Cs2Tl3I2Br3 (C2/m, monoclinic); HSE06; volume of the conventional unit cell 930.3 Å³; number of formula units Z 2
BaAu2 (P6/mmm); r2SCAN; volume of the unit cell (3 atoms) 85.17 Å³; volume per atom 28.39 Å³
K2Al2O(OH)6 (Aea2); r2SCAN; volume of the conventional unit cell (68 atoms) 758.9 Å³
AlB3N3P (Imm2, orthorhombic); rev-vdW-DF2; unit cell volume (16 atoms) 240.8 Å³
Fe2Pd3Au (P4/mmm, tetragonal); PET-OMat-S (machine-learned potential); unit cell volume 88.64 Å³; number of formula units Z 1; volume per atom 14.77 Å³
La2NiCuSb4 (P-4m2, tetragonal); PBEsol; conventional cell volume (8 atoms) 190.2 Å³
Ra2P2S6 (P-1, triclinic); r2SCAN+rVV10; conventional cell volume (Z = 1) 260.3 Å³
CuAu5Se3 (P21/m); r2SCAN+rVV10; volume of the conventional unit cell 415.6 Å³; number of atoms in the cell 18; volume per atom 23.09 Å³